Calculated properties

Pd3H2 (space group P-3m1, No. 164), face: (0 0 1) by r2SCAN, with faces that a learned potential relaxed and DFT didn't => 5 nm particle formation energy from slabs optimized with a machine learning potential rather than DFT 0.066 eV per atom
TiBH (space group R-3m, No. 166) by PBEsol, with faces that a learned potential relaxed and DFT didn't => 5 nm particle formation energy from slabs optimized with a machine learning potential rather than DFT -0.705 eV per atom
Sm2SeF4 (space group R-3m, No. 166) by r2SCAN, with faces that a learned potential relaxed and DFT didn't => 5 nm particle formation energy from slabs optimized with a machine learning potential rather than DFT -3.859 eV per atom